amorphous 77.3SiO₂·22.7La₂O₃
functional: r2SCAN+rVV10
remark: a learned potential made the glass
k_min(300 K) in the Cahill-Pohl model: 0.87 W/(m K)
Cahill–Pohl κ_min(T → ∞): 0.96 W/(m K)
longitudinal sound velocity: 4.90 km/s
transverse speed of sound: 2.59 km/s

amorphous (In₂O₃)₀.₈₁₈(SnO₂)₀.₁₈₂
functional: r2SCAN+rVV10
remark: a learned potential made the glass
k_min(300 K) in the Cahill-Pohl model: 0.89 W/(m K)
Cahill–Pohl κ_min(T → ∞): 0.99 W/(m K)
longitudinal sound velocity: 4.97 km/s
transverse speed of sound: 2.48 km/s

amorphous (ZrO₂)₀.₉₁₉(Ta₂O₅)₀.₀₄₉(La₂O₃)₀.₀₃₂
functional: r2SCAN+rVV10
remark: a learned potential made the glass
k_min(300 K) in the Cahill-Pohl model: 1.0 W/(m K)
Cahill–Pohl κ_min(T → ∞): 1.2 W/(m K)
longitudinal sound velocity: 5.66 km/s
transverse speed of sound: 2.88 km/s